| formula | symmetry | method | magnetic moment per atom [μ_B/atom] |
|---|---|---|---|
| Ba15 Cd1 O64 Ti24 | #8 | DFT-r2SCAN | 0.00 |